Compound & Space group & Method & Result \\
\hline
Ca2P2O7 & C2/m & DFT-r2SCAN & cell volume V (Z = 2) 287.1 Å³ \\
Ga$_{2}$Ge$_{2}$O$_{7}$ & P2$_{1}$/c, monoclinic & r²SCANh & cell volume V 516.1 Å³; number of formula units Z 4 \\